Computed values

Calculations on tetragonal Li7O2I3 (#139) with r²SCAN+D4 (remark: doubtful) yield a ne − no of -0.018.